DFT results

Calculations on lithium samarium chromium oxide (LiSmCrO4) (C2) with PBE+U yield a volume of the unit cell of 338.5 Å³ and a number of formula units Z of 4.
With r2SCAN meta-GGA, we obtain for double perovskite Sr2CuOsO6 a conventional cell volume of 245.6 Å³ and a number of formula units Z of 2.
Calculations on Cd3 Pb2 S3 Se2 (R3m) with PET-OMat-S (machine-learned potential) yield a unit cell volume (hexagonal axes) of 941.8 Å³ and a number of atoms in the cell of 30.
With DFT-LDA, we obtain for MgRuAl (Pmmm) a cell volume (3 atoms) of 52.70 Å³.
Calculations on lithium tantalum niobium oxide (Li4Ta3NbO12) (Im-3m) with SevenNet-0 (machine-learned potential) yield a unit cell volume of 500.8 Å³ and a number of formula units Z of 2.
With HSE06 hybrid DFT, we obtain for wolframite-type GaTaO4 (P2/c) a unit-cell volume of 127.1 Å³, a number of atoms in the cell of 12 and a volume per atom of 10.59 Å³.
With DFT (PBEsol), we obtain for Cs1 K1 Li2 Se4 Zr1 (P2) a cell volume V (Z = 1) of 266.7 Å³.
With SevenNet-l3i5 (machine-learned potential), we obtain for Cu2 Ge1 S3 Se1 Zn1 (Cm) a cell volume V (16 atoms) of 317.7 Å³.
Calculations on KCu3Se2 (P-3m1) with DFT-LDA yield a volume of the unit cell of 137.5 Å³, a number of atoms in the cell of 6 and a volume per atom of 22.92 Å³.
Calculations on cubic Cs3Sb (Fm-3m) with DFT (PBEsol) yield a unit cell volume (Z = 4) of 739.7 Å³ and a volume per atom of 46.23 Å³.
Calculations on gallium aluminum nitride (GaAl2N3) (P3m1) with mBEEF (remark: doubtful: the cell isn't fully relaxed) yield a cell volume V of 63.80 Å³, a number of atoms in the cell of 6 and a volume per atom of 10.63 Å³.
With PET-OMAD-S (machine-learned potential), we obtain for Ge1 Si1 Sn1 (P3m1) a conventional cell volume (6 atoms) of 153.0 Å³.
With DFT-LDA, we obtain for Ba2IrZnO6 (Fm-3m) (remark: not the ground state; doubtful) a cell volume V of 506.4 Å³ and a number of formula units Z of 4.
Calculations on SnS2 (P63/mmc) with r²SCAN+rVV10 yield a volume of the conventional unit cell (6 atoms) of 136.3 Å³.
With LAK, we obtain for Ba2NiWO6 (barium nickel tungstate) (Fm-3m) a volume of the unit cell of 543.2 Å³ and a number of atoms in the cell of 40.
Calculations on intermetallic PtCu (P4mm) with MEAM (force field) yield a conventional cell volume of 81.09 Å³ and a number of formula units Z of 3.